{"compound": "YZnGe", "space_group": "P63/mmc, No. 194", "method": "r2SCAN + SOC", "remark": "The undoped crystal's own electrons and holes change the coefficient by 10 μV/K or more up to 10²¹ per cm³ at 300 K, up to 10²¹ at 600 K and up to 10²¹ at 900 K, and the second set's often at heavier doping and lower temperature too. Those values, of which some even have their sign reversed, hang on the overlap, and on giving electrons and holes the same relaxation time. r2SCAN can close a real gap. HSE06 gives these bands no gap", "undoped conductivity over relaxation time (300 K) [×10¹⁸ per Ω m s]": 150, "undoped conductivity over relaxation time (600 K) [×10¹⁸ per Ω m s]": 150, "undoped conductivity over relaxation time (900 K) [×10¹⁸ per Ω m s]": 150}